Simulation summary

YBi3O6 (R3c, #161)
functional: r²SCAN
cell volume V (hexagonal axes, 240 atoms): 4123 Å³

AlBNAs (P-6m2, #187)
functional: PBE+D3(BJ)
cell volume (Z = 1): 60.76 Å³
volume per atom: 15.19 Å³

Mg4ZnCdO6 (C2, #5)
functional: PET-MAD-S 1.6 (machine-learned potential)
cell volume (Z = 2): 241.4 Å³

IrPd7 (Fm-3m)
functional: PET-MAD-S 1.6 (machine-learned potential)
unit cell volume: 470.8 Å³
number of formula units Z: 4
volume per atom: 14.71 Å³

Y2Fe4SiGe3 (Amm2, #38)
functional: PET-OMat-S (machine-learned potential)
unit cell volume: 316.3 Å³
number of atoms in the cell: 20
volume per atom: 15.81 Å³

Hg2Mg4Se5Te (P3m1, #156)
functional: GGA-PBEsol
cell volume V: 336.6 Å³
number of formula units Z: 1
volume per atom: 28.05 Å³

Sc2SbTe (R-3m, #166)
functional: r2SCAN+rVV10
unit cell volume (hexagonal axes): 302.6 Å³
number of formula units Z: 3

CsFeF4 (P4/mmm, #123)
functional: r2SCAN+U
cell volume V (Z = 1): 101.5 Å³

hexagonal diamond elemental silicon
functional: GFN1-xTB (tight binding)
unit-cell volume (4 atoms): 88.12 Å³

Mg3Cd3Se2Te4 (P3m1, #156)
functional: GGA-PBEsol
conventional cell volume (Z = 1): 376.8 Å³

Na2HgS2 (C2/m, #12)
functional: r²SCAN
cell volume: 252.2 Å³
number of atoms in the cell: 10

B2NP (R3m, #160)
functional: GGA-PBE
conventional cell volume (hexagonal axes): 106.4 Å³
number of atoms in the cell: 12

ordered HgSe0.2Te0.8 (I4/mmm, #139)
functional: GGA-PBEsol
conventional cell volume (20 atoms): 527.6 Å³

EuBr2 (europous bromide) (Fm-3m, #225)
functional: r2SCAN+rVV10
volume of the conventional unit cell (Z = 4): 387.4 Å³

WMoC (I-4m2, #119)
functional: SevenNet-l3i5 (machine-learned potential)
volume of the conventional unit cell: 151.8 Å³
number of formula units Z: 4

pirquitasite (AZTS) (I-4, #82)
functional: r²SCAN
cell volume (Z = 2): 367.7 Å³

TiTaS (Pmm2, #25)
functional: r²SCAN
unit-cell volume (24 atoms): 387.4 Å³
volume per atom: 16.14 Å³

SiGe (Cm)
functional: GGA-PBEsol
cell volume: 257.3 Å³
number of formula units Z: 6

PbCO3 (lead(II) carbonate) (P6_3mc, #186)
functional: rev-vdW-DF2
volume of the conventional unit cell: 135.4 Å³
number of formula units Z: 2

In5P3As2 (Imm2)
functional: DFT-LDA
volume of the conventional unit cell (20 atoms): 519.1 Å³

KBa4Sb3 (Pnma, #62)
functional: r2SCAN+rVV10
cell volume V (Z = 4): 1332 Å³

VNi2Al (P4/mmm, #123)
functional: HSE
volume of the conventional unit cell (Z = 1): 46.50 Å³

Al3NAs2 (Imm2)
functional: GGA-PBEsol
unit cell volume: 213.1 Å³
number of formula units Z: 2

InAl2As2Sb (P3m1)
functional: vdW-DF-cx
volume of the conventional unit cell (Z = 1): 164.3 Å³